Computed values

Within GFN1-xTB (tight binding), InGaAl2P3As (Pmm2) is found to have a unit cell volume of 181.8 Å³ and a number of formula units Z of 1.

Within PET-OMat-S (machine-learned potential), trigonal Ru$_5$Ni$_2$Si$_2$Ge$_2$ (P3m1) is found to have a unit cell volume (11 atoms) of 151.6 Å³ and a volume per atom of 13.78 Å³.

trigonal TiNbCAs (P-3m1) was studied in r²SCAN, where its unit cell volume (Z = 2) equals 110.6 Å³.

cubic Na$_2$S was studied in r²SCAN, where its unit cell volume (12 atoms) equals 274.3 Å³.

rhombohedral calcium molybdenum oxide Ca$_3$MoO$_6$ (R-3) was studied in HSE12s, where its unit cell volume (hexagonal axes) equals 817.2 Å³ and its number of atoms in the cell equals 60.

Within r²SCAN, orthorhombic vanadium manganese boride VMnB (Cmcm) is found to have a unit cell volume (12 atoms) of 126.4 Å³.

orthorhombic Cd$_4$HgS$_4$Te (Imm2) was studied in PET-OMat-S (machine-learned potential), where its unit cell volume equals 563.7 Å³ and its number of formula units Z equals 2.

alpha-cristobalite SiO$_2$ was studied in PET-OMat-S (machine-learned potential), where its unit cell volume equals 183.6 Å³, its number of formula units Z equals 4 and its volume per atom equals 15.30 Å³.

Within r²SCAN, Mg2HfO4 (Pbam) is found to have a unit cell volume of 158.3 Å³ and a number of atoms in the cell of 14.

Within PET-MAD-S 1.6 (machine-learned potential), Zr3Ge3N8 (R3) is found to have a unit cell volume (hexagonal axes) of 528.1 Å³, a number of atoms in the cell of 42 and a volume per atom of 12.57 Å³.

Within PET-OMat-S (machine-learned potential), tetragonal intermetallic Ta$_2$Co (I4/mcm) is found to have a unit cell volume of 186.5 Å³, a number of formula units Z of 4 and a volume per atom of 15.54 Å³.

Within PBEsol, tetragonal copper silver chloride Cu$_3$AgCl$_4$ (I-42m) is found to have a unit cell volume (16 atoms) of 320.4 Å³.